Task: estimate the r2SCAN result for Ce3Cu3Sb4 [I-43d].
Answer: formation energy -0.88 eV/atom

Q: What does r2SCAN+rVV10 give for CsLaMgBr6 [P-31c]?
A: The formation energy is -1.99 eV/atom.